At the r2SCAN with HSE06 band edges level, Zr on Hf's site in rutile HfO2 in P42/mnm (remark: further charges may be stable) shows a trap level Et − Ev (4−/2−) of 5.41 eV.

According to r2SCAN with HSE06 band edges, germanium-site aluminum in Hf3GeO8 in #215 has a trap level Et − Ev (0/+) of 0.85 eV, a trap depth Ec − Et (0/+) of 5.25 eV, a trap level Et − Ev (−/0) of 1.00 eV and a trap depth Ec − Et (−/0) of 5.10 eV.

According to DD-RSH-CAM, tungsten-site nickel in double perovskite Sr2CaWO6 in #14 has a trap level Et − Ev (−/+) of 2.70 eV, a trap depth Ec − Et (−/+) of 3.30 eV, a trap level Et − Ev (2−/−) of 2.84 eV, a trap depth Ec − Et (2−/−) of 3.16 eV, a trap level Et − Ev (3−/2−) of 2.87 eV and a trap depth Ec − Et (3−/2−) of 3.13 eV.

According to DD-RSH-CAM, Te on Hg's site in HgZn2Te3 in Cc has a trap level Et − Ev (+/2+) of 0.18 eV, a trap depth Ec − Et (+/2+) of 1.60 eV, a trap level Et − Ev (0/+) of 0.50 eV, a trap depth Ec − Et (0/+) of 1.29 eV, a trap level Et − Ev (−/0) of 1.34 eV and a trap depth Ec − Et (−/0) of 0.45 eV.

At the HSE level, potassium-site terbium in K4GeSe4 in #218 (Wyckoff site 24i, x = 0.09, y = 0.35, z = 0.87) (remark: further charges may be stable; 4f levels left out) shows a trap level Et − Ev (0/2+) of 1.95 eV, a trap depth Ec − Et (0/2+) of 1.28 eV, a trap level Et − Ev (2−/0) of 2.77 eV and a trap depth Ec − Et (2−/0) of 0.46 eV.

According to HSE, hafnium-site scandium in Cs2HfF6 in #164 (remark: further charges may be stable) has a trap level Et − Ev (−/0) of 2.11 eV and a trap depth Ec − Et (−/0) of 7.47 eV.

According to HSE, tellurium on the iodine site in BiTeI in #11 (remark: further charges may be stable) has a trap level Et − Ev (−/0) of 0.17 eV and a trap depth Ec − Et (−/0) of 1.56 eV.

According to HSE, N on O's site in CeHf3O8 in P-1 (site 2i at 0.01 0.48 0.12) has a trap level Et − Ev (2+/3+) of 1.44 eV and a trap depth Ec − Et (2+/3+) of 2.48 eV.

At the r2SCAN with HSE06 band edges level, a tin vacancy defect in chalcopyrite ZnSnN2 (remark: further charges may be stable) shows a trap level Et − Ev (+/2+) of 1.13 eV and a trap depth Ec − Et (+/2+) of 0.04 eV.

At the PBE0 level, oxygen-site carbon adjacent to zirconium-site scandium in monoclinic ZrO2 in #14 shows a trap level Et − Ev (3−/+) of 3.70 eV.

According to r2SCAN with HSE06 band edges, a fluorine vacancy defect in rhombohedral AlF3 has a trap level Et − Ev (0/+) of 7.34 eV, a trap depth Ec − Et (0/+) of 3.17 eV, a trap level Et − Ev (−/0) of 8.01 eV and a trap depth Ec − Et (−/0) of 2.50 eV.

At the r2SCAN+rVV10 with HSE06 band edges level, C on Bi's site in Ca5Bi3F in I4/mcm (site 8h at 0.34 0.84 0) shows a trap level Et − Ev (−/0) of 0.01 eV and a trap depth Ec − Et (−/0) of 0.42 eV.